Computed values

r²SCAN+rVV10 gives C20H24BrNO3 (P1, #1) a hole mass (along a) of 1.7 m_e.
HSE06 hybrid DFT gives C3H2AgN3O2 (P21/c, #14) a calculated layer band gap of 2.88 eV.
r2SCAN meta-GGA predicts that the (001) surface of La4Ni3O10 (Cmce) (ending in half a plane of O over O) has a surface energy of 1.29 J/m2.
r2SCAN meta-GGA predicts that LiRh3Cd4 (I4/mmm, #139) has a permittivity at 633 nm (ε1) of -7.3 and a permittivity at 633 nm (ε2) of 15.
r2SCAN meta-GGA gives ZrTi6Pb4 (R-3m, #166) a nearest neighbours (Ti–Ti) of 2.78 Å, a nearest neighbours (Zr–Pb) of 2.89 Å and a nearest neighbours (Ti–Pb) of 2.91 Å.
r2SCAN meta-GGA gives TiVMoIr (F-43m, #216) an electrons per atom (filled shells, Ir 5d) of 7.8 and a band centre from the Fermi level (filled shells, Ir 5d) of -4.03 eV.
r2SCAN meta-GGA predicts that V2O3(SeO4)2 (C2/c, #15) has a mean phonon frequency (V) of 349 cm-1, a mean phonon frequency (Se) of 334 cm-1 and a mean phonon frequency (O) of 457 cm-1.
r2SCAN meta-GGA predicts that GaAl2As2Bi (I-4m2, #119) has an electron effective mass of 0.05 m_e.
r2SCAN meta-GGA gives Hf3Rh2CuZn3 (P-62m, #189) a formation energy of -0.57 eV/atom.
r2SCAN meta-GGA gives the (010) surface of Ta3Nb2B6 (Cmmm, #65) a surface energy of 3.66 J/m2.
r2SCAN meta-GGA gives ScNbSnC (P-6m2, #187) a plasma frequency of 3.65 eV, a rms Fermi velocity of 4.21 ×10⁵ m/s, a resistivity times mean free path of 18.2 ×10⁻¹⁶ Ω m², a lowest plasma frequency of 1.41 eV, a highest plasma frequency of 4.35 eV and a resistivity times mean free path along best axis of 12.9 ×10⁻¹⁶ Ω m².
r²SCAN+rVV10 predicts that RbKSn2Bi2 (P3m1, #156) has an electron effective mass of 0.17 m_e.